At the r²SCAN+rVV10 level, K2Sn(SH)6 (R-3) shows an energy above hull of 0.0 meV/atom, a cohesive energy of 3.08 eV/atom, a density of 2.31 g/cm³ and a formation energy with spin-orbit coupling of -0.562 eV/atom.
At the r2SCAN level, La2YAu2Zn2Si4 (Immm) shows a resistivity times mean free path along worst axis of 27.7 ×10⁻¹⁶ Ω m².